Computed values

[DFT-LDA] copper tin oxide (CuSnO₂) in P4mm, No. 99, freestanding sheet, 3 layers: cleavage energy = 0.48 J/m2